First-principles data

Task: estimate the r2SCAN+rVV10 result for Ag2SnTe2S [Cmc21].
Answer: root-mean-square displacement of Ag along one axis at 0 K 0.057 Å, root-mean-square displacement of Sn along one axis at 0 K 0.042 Å, root-mean-square displacement of Te along one axis at 0 K 0.046 Å and root-mean-square displacement of S along one axis at 0 K 0.057 Å

Q: What does DFT (r2SCAN) give for Ca3Lu4O9 [R3]?
A: The root-mean-square displacement of Ca along one axis at 0 K is 0.049 Å, the root-mean-square displacement of Lu along one axis at 0 K is 0.029 Å and the root-mean-square displacement of O along one axis at 0 K is 0.058 Å.

Q: What does r2SCAN+rVV10 give for ordered BaAs₀.₅P₀.₅ [Cm]?
A: The root-mean-square displacement of Ba along one axis at 0 K is 0.041 Å, the root-mean-square displacement of As along one axis at 0 K is 0.047 Å and the root-mean-square displacement of P along one axis at 0 K is 0.058 Å.

Task: estimate the r2SCAN+rVV10 result for BaInGeF [P4/nmm].
Answer: root-mean-square displacement of Ba along one axis at 0 K 0.040 Å, root-mean-square displacement of In along one axis at 0 K 0.042 Å, root-mean-square displacement of Ge along one axis at 0 K 0.047 Å and root-mean-square displacement of F along one axis at 0 K 0.067 Å

Task: estimate the DFT (r2SCAN) result for MgGaF₅ [P2₁2₁2₁].
Answer: root-mean-square displacement of Mg along one axis at 0 K 0.052 Å, root-mean-square displacement of Ga along one axis at 0 K 0.038 Å and root-mean-square displacement of F along one axis at 0 K 0.060 Å

Task: estimate the DFT (r2SCAN) result for LaSb₃O₉ [Cmcm].
Answer: root-mean-square displacement of La along one axis at 0 K 0.036 Å, root-mean-square displacement of Sb along one axis at 0 K 0.028 Å and root-mean-square displacement of O along one axis at 0 K 0.055 Å

Task: estimate the DFT (r2SCAN) result for MgAl₂Si₂ [P3̄m1].
Answer: root-mean-square displacement of Mg along one axis at 0 K 0.069 Å, root-mean-square displacement of Al along one axis at 0 K 0.055 Å and root-mean-square displacement of Si along one axis at 0 K 0.053 Å

Q: What does DFT (r2SCAN) give for Cs2LiPO4 [Cmc21]?
A: The root-mean-square displacement of Cs along one axis at 0 K is 0.046 Å, the root-mean-square displacement of Li along one axis at 0 K is 0.082 Å, the root-mean-square displacement of P along one axis at 0 K is 0.046 Å and the root-mean-square displacement of O along one axis at 0 K is 0.066 Å.

Q: What does r2SCAN+rVV10 give for BaMnBiF [P4/nmm]?
A: The root-mean-square displacement of Ba along one axis at 0 K is 0.039 Å, the root-mean-square displacement of Mn along one axis at 0 K is 0.049 Å, the root-mean-square displacement of Bi along one axis at 0 K is 0.035 Å and the root-mean-square displacement of F along one axis at 0 K is 0.067 Å.

Q: What does DFT (r2SCAN) give for Sr2ZnWO6 [P21/c]?
A: The root-mean-square displacement of Sr along one axis at 0 K is 0.042 Å, the root-mean-square displacement of Zn along one axis at 0 K is 0.041 Å, the root-mean-square displacement of W along one axis at 0 K is 0.027 Å and the root-mean-square displacement of O along one axis at 0 K is 0.060 Å.

Task: estimate the DFT (r2SCAN) result for YCuOSe [P4/nmm].
Answer: root-mean-square displacement of Y along one axis at 0 K 0.037 Å, root-mean-square displacement of Cu along one axis at 0 K 0.058 Å, root-mean-square displacement of O along one axis at 0 K 0.053 Å and root-mean-square displacement of Se along one axis at 0 K 0.043 Å

Task: estimate the DFT (r2SCAN) result for CuScZrSe₄ [Imma].
Answer: root-mean-square displacement of Cu along one axis at 0 K 0.050 Å, root-mean-square displacement of Sc along one axis at 0 K 0.048 Å, root-mean-square displacement of Zr along one axis at 0 K 0.041 Å and root-mean-square displacement of Se along one axis at 0 K 0.042 Å

Task: estimate the DFT (r2SCAN) result for orthorhombic LiO₂.
Answer: root-mean-square displacement of Li along one axis at 0 K 0.087 Å and root-mean-square displacement of O along one axis at 0 K 0.065 Å

Q: What does DFT (r2SCAN) give for Sc2RuAl3 [P63/mmc]?
A: The root-mean-square displacement of Sc along one axis at 0 K is 0.047 Å, the root-mean-square displacement of Ru along one axis at 0 K is 0.037 Å and the root-mean-square displacement of Al along one axis at 0 K is 0.050 Å.

Task: estimate the DFT (r2SCAN) result for Ba₂YIrO₆ [Fm3̄m].
Answer: root-mean-square displacement of Ba along one axis at 0 K 0.038 Å, root-mean-square displacement of Y along one axis at 0 K 0.033 Å, root-mean-square displacement of Ir along one axis at 0 K 0.025 Å and root-mean-square displacement of O along one axis at 0 K 0.061 Å

Task: estimate the DFT (r2SCAN) result for CaMn4Al8 [I4/mmm].
Answer: root-mean-square displacement of Ca along one axis at 0 K 0.049 Å, root-mean-square displacement of Mn along one axis at 0 K 0.041 Å and root-mean-square displacement of Al along one axis at 0 K 0.053 Å